Simulation summary

Task: estimate the DFT-HSE06 result for Ag2 Cu1 W1 [Pmmm].
Answer: conventional cell volume 62.70 Å³ and number of atoms in the cell 4

Task: estimate the DFT-PBEsol result for Ag1 Ba4 Li3 P4 [Imm2].
Answer: conventional cell volume (Z = 2) 593.6 Å³ and volume per atom 24.73 Å³